Computed values

Formula, Space group, Method, Result
Co6Pd, C2/m, MEAM (force field), unit cell volume (Z = 2) 164.6 Å³
LaOs2Cd2C, P4/mmm, PET-OMAD-S (machine-learned potential), volume of the conventional unit cell (Z = 1) 105.6 Å³